DFT results

Calculations on orthorhombic TiNbWAg (Pmmm) (at the lattice parameters of TiNbWRu) with r2SCAN meta-GGA yield a density of states within about 0.2 eV of the Fermi energy of 0.797 states/eV per atom, an average electron speed at the Fermi level of 4.105 10⁵ m/s, an unscreened plasma energy averaged over polarisation directions of 5.378 eV and an orientationally averaged ρλ figure of merit of 8.516 10⁻¹⁶ Ω m².

Calculations on the (0001) rhombohedral Zn<sub>2</sub>GaAl surface (R-3m) with r2SCAN+rVV10 yield a γ<sub>surf</sub> of 0.65 J/m^2.

With r2SCAN+rVV10 with HSE06 band edges, we obtain for P6<sub>3</sub>/mmc Al<sub>5</sub>C<sub>3</sub>N(0001) with a P-4m2 AlGaAs<sub>2</sub>(112) [zincblende (110)] overlayer a VBM of AlGaAs<sub>2</sub> relative to Al<sub>5</sub>C<sub>3</sub>N of -0.06 eV and a CBM of AlGaAs<sub>2</sub> relative to Al<sub>5</sub>C<sub>3</sub>N of -0.61 eV.

With r2SCAN+rVV10, we obtain for amorphous Ge-Te-Se (38 at.% Te and 19 at.% Se, balance Ge) (remark: a learned potential made the glass) a material density of 5.19 g/cm3.

With r2SCAN with HSE06 band edges, we obtain for a fluorine substitutional on sulfur in monoclinic Ba<sub>2</sub>LaAg<sub>5</sub>S<sub>6</sub> (C2/m) (4i position, fractional coordinates 0.41, 0, 0.26) a 300 K emission peak width (FWHM) for capture of a CBM electron by the 0 charge state of 0.37 eV.

With r2SCAN meta-GGA, we obtain for tetragonal SrAl<sub>3</sub>Si (I4mm) a mean Sr Bader volume of 19.2 Å3, a mean Al Bader volume of 17.6 Å3 and a mean Si Bader volume of 34.0 Å3.

With HSE06 hybrid DFT, we obtain for ZrHf2S (Cmcm) a theoretical band gap of 0.00 eV.

With r2SCAN meta-GGA, we obtain for hexagonal TiMn<sub>6</sub>Sn<sub>6</sub> (P6/mmm) an electric field gradient V<sub>zz</sub> at Ti of 0.05 ×10²¹ V/m², an EFG asymmetry parameter η at the Ti site of 0.00, a magnitude of the Ti quadrupole coupling constant of 0.288 MHz, a highest pure quadrupole resonance frequency of titanium of 0.062 MHz, an electric field gradient V<sub>zz</sub> at Mn of -3.96 ×10²¹ V/m² and an EFG asymmetry parameter η at the Mn site of 0.36.

Calculations on rhombohedral Bi2Te3 (R-3m) (temperature: 300, grain: 50) with r2SCAN+rVV10 yield a maximum directional lattice thermal conductivity at room temperature from the Boltzmann transport equation with r2SCAN of 2.21 W/(m·K), an isotopically pure average lattice thermal conductivity at room temperature (r2SCAN, BTE) of 1.73 W/(m·K), a relative weight of four-phonon processes in the scattering of heat-conducting phonons at room temperature (r2SCAN Boltzmann transport) of 8.8 %, a Λ<sub>50</sub> at room temperature (phonon BTE, r2SCAN) of 24.1 nm, a r2SCAN phonon thermal conductivity in the a direction at room temperature from Boltzmann transport theory of 2.21 W/(m·K) and a lattice contribution to the thermal conductivity along b at room temperature (Boltzmann transport, r2SCAN meta-GGA) of 2.21 W/(m·K). In the lab, it shows a thermal conductivity of 1.5 W/(m K) (rhombohedral, in the basal plane, approximate value).

Calculations on Pa2Ru3Si (R-3m) with r2SCAN meta-GGA yield a formation energy of -0.72 eV per atom.

Calculations on a zirconium vacancy defect in 1T-ZrSe<sub>2</sub> (under the most favorable growth conditions for the defect) with r2SCAN+rVV10 with HSE06 band edges yield a formation energy with the Fermi level at midgap of 2.55 eV.

With r2SCAN meta-GGA, we obtain for the 193Ir Mössbauer spectrum of Ti6IrAs2 (P-62m) an iridium isomer shift referenced to metallic iridium of 3.04 mm/s.

With r2SCAN+rVV10, we obtain for trigonal MoSn<sub>2</sub>S<sub>2</sub>Se<sub>4</sub> (P3m1) (at 1.5 GPa) a reflectivity at 589 nm of 27.97 %, a refractive index n (λ = 589 nm) of 3.143, an imaginary part of the refractive index at 589 nm of 0.537, a refractive index n (λ = 193 nm) of 2.242 and an imaginary part of the refractive index at 193 nm of 2.289.

Calculations on Au1 Ba2 F2 Te2 (P-4m2, tetragonal) (at 300 K) with r2SCAN+rVV10 yield a size of cubic forces relative to harmonic forces in per cent for classical thermal motion of 28, a % of heat-carrying phonon scattering from 4ph processes of 9 and a coherences' conductivity κ<sub>C</sub> as a percentage of total lattice thermal conductivity of 5.

Calculations on NbIr2Pt (P4/mmm) with r2SCAN meta-GGA yield a distance between the nearest iridium and platinum atoms of 2.76 angstrom and a distance between the nearest niobium and iridium atoms of 2.76 angstrom.

Calculations on Ta3ReS8 (P-6m2, hexagonal) with rev-vdW-DF2 yield a formation energy of -1.01 eV per atom.

Calculations on I4<sub>1</sub>/a ZrGeO<sub>4</sub>(112) with a P-3m1 PtS<sub>2</sub>(0001) overlayer with r2SCAN+rVV10 yield a W<sub>sep</sub> of 0.512 J/m^2, a minimum atom–atom distance between film and substrate of 2.76 angstrom and an interfacial dipole of -0.487 eV.

Calculations on the (10-1) monoclinic Sc<sub>2</sub>Te<sub>3</sub> surface (C2/m) (top layer Sc<sub>2</sub>Te<sub>3</sub>, then Sc<sub>2</sub>Te<sub>3</sub>, from the bulk band edges) with r2SCAN+rVV10 yield a surface electron affinity χ of 4.67 eV.

With GGA-PBEsol, we obtain for monoclinic Au<sub>4</sub>In<sub>3</sub>Sb (P2/c) (remark: doubtful: it relaxed to a cell whose proportions differ from the given one's by over 8%) a density of states within about 0.4 eV of the Fermi energy of 0.355 states/eV per atom and a relative energy vs. I4/mmm ordering of -43.19 meV per atom.

With GGA-PBEsol, we obtain for monoclinic Hf<sub>4</sub>InN (P2/m) a mean atomic volume of 18.3 Å³/atom.

With r2SCAN meta-GGA, we obtain for the (11-20) surface of Li13InNb14O28 (P-3) a VBM depth below vacuum of 3.14 eV.

With HSE06 hybrid DFT, we obtain for a magnesium substitutional on boron paired with a beryllium substitutional on boron in h-BN (remark: Be_B–Mg_B(+2) can rearrange into a lower defect; shallow levels aren't counted) a most positive stable charge state of 2 e.

Calculations on triclinic Ta<sub>2</sub>V<sub>4</sub>W<sub>5</sub> (P-1) with r2SCAN meta-GGA yield an ε<sub>1</sub> at 633 nm of -0.80 and an ε″(633 nm) of 24.

With r2SCAN meta-GGA, we obtain for BeSiAsP (I212121) a maximum longitudinal piezoelectric stress coefficient of 0.20 C/m², a maximum d<sub>33</sub> over all directions of 1.2 pC/N, a maximum shear piezoelectric charge constant of 2.2 pC/N, an abs(d<sub>h</sub>) of 0.0 pC/N, a maximum longitudinal g coefficient of 13.1 mV m/N and a maximum thickness-mode electromechanical coupling coefficient k_t² of 0.2 %.